First-principles data

- HfV2O6 (C2/m), (001) surface, on: cation, u: V 1.1: r2SCAN+U with 1.1 eV on V E_ads(NH3) on a metal or metalloid ion -1.07 eV